| formula | space group | case | method | remark | result | measured |
|---|---|---|---|---|---|---|
| tetragonal CuGaS2(110) with a monoclinic Mg3P2O8(011) overlayer | - | - | r2SCAN+rVV10 | - | work per unit area to separate the interface into two free surfaces 0.522 J/m²; shortest interfacial contact distance 1.93 Å; potential step due to the interface dipole -0.467 eV | - |
| monoclinic Ag2Pd4La3 | C2/m | - | r2SCAN | - | Ag-site Vzz 3.44 ×10²¹ V/m²; EFG asymmetry parameter η at the Ag site 0.72 | - |
| monoclinic La2SiO4CN2 | P2_1/c | - | r2SCAN | - | average electron effective mass 24.00 m_0 | - |
| monoclinic Zr2HfSTe5 | Cm | freestanding sheet, 1 ML | optB88-vdW | doubtful: it includes the strain energy of another functional's geometry | formation energy from the elements -0.96 eV per atom | - |
| tetragonal AgPd4La2Sb3 | P-4m2 | - | r2SCAN | - | lightness in the CIE L*a*b* color space 73; redness (a*) -1; yellowness (b*) 3; colour coordinate C* (CIELAB) 4 | - |
| tetragonal AgCsO | I4/mmm | substitutional C on the O site, optimal growth conditions for forming the defect | r2SCAN+rVV10 with HSE06 band edges | - | E_form at the VBM (q = +2) 6.44 eV; E_form at the VBM (q = +1) 7.04 eV; E_form at the VBM (q = 0) 8.79 eV; E_form at the VBM (q = -1) 11.11 eV | - |
| Nd2Co3Ga9 | Cmcm | - | r2SCAN | - | mean Bader charge on neodymium atoms 1.37 e; mean Bader charge on cobalt atoms -0.51 e; mean Bader charge on gallium atoms -0.13 e | - |
| trigonal MoNb2ZrS8 | P3m1 | - | LDA | doubtful | volume per atom 18.6 Å³/atom | - |
| Y2(CN2)3 | C2/m | interstitial F | r2SCAN | may include the filling of a band | binding energy of an extra fluorine atom to the host lattice 2.17 eV | - |
| monolayer WSSe stacked on monolayer WSe2 | - | - | r2SCAN+rVV10 with HSE06 band edges | this method failed a lab check: barrier for holes | VBO (WSe2 − WSSe) -0.011 eV | - |
| tetragonal AlZnON | I4_1md | (001) facet | r2SCAN | - | specific surface energy 1.07 J/m² | - |
| tetragonal TiSrO3 | P4mm | O interstitial, optimal growth conditions for forming the defect | r2SCAN with HSE06 band edges | further charges may be stable; By its imaginary polar vibration the perfect crystal would distort at 0 K, and these numbers are for the undistorted form | formation energy with the Fermi level at midgap 2.73 eV | - |
| tetragonal NbLaMg2O6 | I4/m | - | HSE06 | - | formation energy from the elements -2.51 eV per atom | - |
| monoclinic In2ZnAg2S5 | Cm | p-type conduction | r2SCAN + spin-orbit coupling | The undoped crystal's own electrons and holes change the coefficient by 10 μV/K or more up to 10¹⁸ per cm³ at 600 K and up to 10¹⁹ at 900 K, and the second set's often at heavier doping and lower temperature too. Those values, of which some even have their sign reversed, hang on the gap, and on giving electrons and holes the same relaxation time. r2SCAN usually makes a gap too narrow. HSE06 gives these bands a gap of 1.25 eV | maximum S²σ/τ at room temperature 7.1 ×10¹⁰ W/(m K² s); maximum S²σ/τ at 600 K 13 ×10¹⁰ W/(m K² s); maximum S²σ/τ at 900 K 17 ×10¹⁰ W/(m K² s) | - |
| orthorhombic Zr3MnS6 | Cmc2_1 | - | r2SCAN | - | manganese site moment 3.88 Bohr magnetons | - |
| tetragonal SnPt6Ni | P4/mmm | - | r2SCAN | - | plasma frequency ωp 3.70 eV; Fermi velocity vF (rms) 3.07 ×10⁵ m/s; bulk resistivity × electron mean free path 12.1 ×10⁻¹⁶ Ω m²; minimum plasma frequency 3.32 eV; max. plasma freq. 3.88 eV; resistivity × MFP along the best axis 11.1 ×10⁻¹⁶ Ω m² | - |
| tetragonal PaCs2I2Cl4 | I4/mmm | - | r2SCAN+rVV10 shifted to the HSE06 gap | - | index of refraction at 589 nm for light polarized perpendicular to the c-axis 1.75; refractive index n in the crystallographic c direction at λ = 589 nm 1.81 | - |
| orthorhombic PdTi3O | Cmcm | - | r2SCAN | - | volume per atom 13.6 Å³/atom | - |
| tetragonal MoYGe | P4/nmm | - | SevenNet-l3i5 (machine-learned potential) | - | wavenumber of the lowest-lying optical phonon at the Brillouin zone centre (negative if imaginary) 89.31 cm⁻¹ | - |
| hexagonal RhPt3 | P-6m2 | - | r2SCAN | - | average DOS within approximately ±0.2 eV of the Fermi level 1.806 states/eV per atom; ⟨vF⟩ 3.042 10⁵ m/s; direction-averaged Drude plasma frequency 6.316 eV; ab-plane unscreened plasma frequency 6.916 eV; intraband plasma energy for polarisation parallel to the c axis 4.902 eV; product of resistivity and electron mean free path, averaged over directions 5.039 10⁻¹⁶ Ω m² | - |
| monoclinic CrLiO2 | C2/m | - | PBEsol | - | minimum first-shell distance around O 1.983 Å; distance from oxygen to the furthest atom in its first coordination sphere 2.119 Å | - |
| monoclinic Ca6K2Si4O15 | P2/c | - | HSE06 | - | computed minimum vertical gap between the valence and conduction bands 6.66 eV; computed energy gap including spin-orbit interaction 6.66 eV | - |
| rhombohedral InBSb2 | R3m | - | SevenNet-l3i5 (machine-learned potential) | without LO-TO splitting | ω_max(Γ) 520 cm⁻¹ | - |
| Cd2HgZnS4 | R3m | +1% uniaxial strain along [1-100] | Stillinger-Weber (force field) | - | wavenumber of the lowest-lying optical phonon at the Brillouin zone centre (negative if imaginary) 47.89 cm⁻¹ | - |
| ilmenite CdSnO3 | R-3 | +1.2% uniaxial strain along [1-100] | GW (G0W0@HSE06) | - | computed lowest direct bandgap 3.147 eV | unstrained CdSnO3 (ilmenite, R-3): band gap 3.07 eV |
| orthorhombic GaZnHf | Imma | - | r2SCAN | - | product of resistivity and electron mean free path along the least favourable axis 21.1 ×10⁻¹⁶ Ω m² | - |
| Nb2Se3/6H-SiC(0001) Schottky contact | - | - | r2SCAN | - | interfacial energy γ 2.03 J/m² | - |
| tetragonal ZnPdNiMg | I-4m2 | - | r2SCAN | - | real relative permittivity (n² − k²) at 633 nm -6.4; imaginary permittivity ε″ at 633 nm 14 | - |
| orthorhombic LaPb3Se4 | Cmmm | - | MS-B86bl | - | average DOS within approximately ±0.2 eV of the Fermi level 0.368 states/eV per atom | - |
| monoclinic Ag2P2O7 | C2/m | - | r2SCAN | - | electron effective mass along [010] 4.4 m_0; me* (25° from c*) 6.8 m_0; me* at 2° from [10−1] 28 m_0 | - |
| hexagonal LuRbO2 | P6_3/mmc | - | r2SCAN | - | ΔE_hull 0.0 meV per atom; E_coh 5.64 eV per atom; theoretical density 7.49 g/cm³ | LuRbO2 (R-3m): density 7.6 g/cm³ |
| RuB2 | - | (110) surface slab, ~7 Å thick, outermost B replaced by Al | r2SCAN | - | work function Φ 3.82 eV | - |